Sr2TeS in R-3m, electrons as charge carriers
functional: r2SCAN + spin-orbit coupling
Seebeck coefficient at 600 K (doping 1e+18 per cm³): -582 μV/K
Seebeck coefficient at 600 K (doping 1e+19 per cm³): -384 μV/K
Seebeck coefficient at 600 K (doping 1e+20 per cm³): -195 μV/K
Seebeck coefficient at 600 K (doping 1e+21 per cm³): -60 μV/K

CaAl2SiO6 in Cc, holes
functional: HSE06 + spin-orbit coupling
remark: The holes are so heavy that they may hop rather than move in bands, which the calculation assumes
Seebeck coefficient at 600 K (doping 1e+18 per cm³): 849 μV/K
Seebeck coefficient at 600 K (doping 1e+19 per cm³): 651 μV/K
Seebeck coefficient at 600 K (doping 1e+20 per cm³): 452 μV/K
Seebeck coefficient at 600 K (doping 1e+21 per cm³): 254 μV/K

TlC6OF5 in P-1, electrons as charge carriers
functional: r2SCAN + spin-orbit coupling
Seebeck coefficient at 600 K (doping 1e+18 per cm³): -544 μV/K
Seebeck coefficient at 600 K (doping 1e+19 per cm³): -347 μV/K
Seebeck coefficient at 600 K (doping 1e+20 per cm³): -164 μV/K
Seebeck coefficient at 600 K (doping 1e+21 per cm³): -43 μV/K

TiGeO4 in I-4m2, holes
functional: HSE06 + spin-orbit coupling
Seebeck coefficient at 600 K (doping 1e+18 per cm³): 769 μV/K
Seebeck coefficient at 600 K (doping 1e+19 per cm³): 571 μV/K
Seebeck coefficient at 600 K (doping 1e+20 per cm³): 376 μV/K
Seebeck coefficient at 600 K (doping 1e+21 per cm³): 204 μV/K

Li3AlMo2O6(AsO4)2 in P-1, electrons as charge carriers
functional: r2SCAN + spin-orbit coupling
Seebeck coefficient at 600 K (doping 1e+18 per cm³): -767 μV/K
Seebeck coefficient at 600 K (doping 1e+19 per cm³): -569 μV/K
Seebeck coefficient at 600 K (doping 1e+20 per cm³): -370 μV/K
Seebeck coefficient at 600 K (doping 1e+21 per cm³): -174 μV/K

GaAl3N4 in Cm, electrons as charge carriers
functional: HSE06 + spin-orbit coupling
Seebeck coefficient at 600 K (doping 1e+18 per cm³): -422 μV/K
Seebeck coefficient at 600 K (doping 1e+19 per cm³): -230 μV/K
Seebeck coefficient at 600 K (doping 1e+20 per cm³): -79 μV/K

SrBi2F8 in C2/m, holes
functional: r2SCAN + spin-orbit coupling
Seebeck coefficient at 600 K (doping 1e+18 per cm³): 718 μV/K
Seebeck coefficient at 600 K (doping 1e+19 per cm³): 520 μV/K
Seebeck coefficient at 600 K (doping 1e+20 per cm³): 323 μV/K
Seebeck coefficient at 600 K (doping 1e+21 per cm³): 136 μV/K

SrP3 in C2/m, holes
functional: HSE06 + spin-orbit coupling
Seebeck coefficient at 600 K (doping 1e+18 per cm³): 635 μV/K
Seebeck coefficient at 600 K (doping 1e+19 per cm³): 437 μV/K
Seebeck coefficient at 600 K (doping 1e+20 per cm³): 240 μV/K
Seebeck coefficient at 600 K (doping 1e+21 per cm³): 57 μV/K

SnS2 in R-3m, holes
functional: r2SCAN + spin-orbit coupling
Seebeck coefficient at 600 K (doping 1e+18 per cm³): 825 μV/K
Seebeck coefficient at 600 K (doping 1e+19 per cm³): 627 μV/K
Seebeck coefficient at 600 K (doping 1e+20 per cm³): 429 μV/K
Seebeck coefficient at 600 K (doping 1e+21 per cm³): 232 μV/K

Ag2SnTe2S in Cmc2_1, electrons as charge carriers
functional: r2SCAN + spin-orbit coupling
remark: The undoped crystal's own electrons and holes change the coefficient by 10 μV/K or more up to 10¹⁸ per cm³ at 300 K, up to 10¹⁹ at 600 K and up to 10¹⁹ at 900 K, and the second set's often at heavier doping and lower temperature too. Those values hang on the gap, and on giving electrons and holes the same relaxation time. r2SCAN usually makes a gap too narrow. HSE06 gives these bands a gap of 0.52 eV
Seebeck coefficient at 600 K (doping 1e+18 per cm³): -120 μV/K
Seebeck coefficient at 600 K (doping 1e+19 per cm³): -128 μV/K
Seebeck coefficient at 600 K (doping 1e+20 per cm³): -106 μV/K
Seebeck coefficient at 600 K (doping 1e+21 per cm³): -62 μV/K

paraelectric BaAl2O4, holes
functional: HSE06 + spin-orbit coupling
Seebeck coefficient at 600 K (doping 1e+18 per cm³): 822 μV/K
Seebeck coefficient at 600 K (doping 1e+19 per cm³): 624 μV/K
Seebeck coefficient at 600 K (doping 1e+20 per cm³): 425 μV/K
Seebeck coefficient at 600 K (doping 1e+21 per cm³): 224 μV/K

SiAsS in P-1, holes
functional: r2SCAN + spin-orbit coupling
Seebeck coefficient at 600 K (doping 1e+18 per cm³): 634 μV/K
Seebeck coefficient at 600 K (doping 1e+19 per cm³): 436 μV/K
Seebeck coefficient at 600 K (doping 1e+20 per cm³): 242 μV/K
Seebeck coefficient at 600 K (doping 1e+21 per cm³): 80 μV/K